Computed values

Crystal & Symmetry & Functional & Result \\
\hline
trigonal LiTlZrF6 & P312, #149 & PET-OMat-S (machine-learned potential) & cell volume (Z = 1) 161.5 Å³ \\
Ta4Co3 & P6/mmm & DFT (PBEsol) & unit cell volume 99.12 Å³; number of atoms in the cell 7 \\